Simulation summary

Fm-3m Au(111) on I4/mmm Ba2ZrS4(001); r2SCAN+rVV10; smallest cross-interface atomic separation 2.56 Å; dipole potential step across the interface 1.86 eV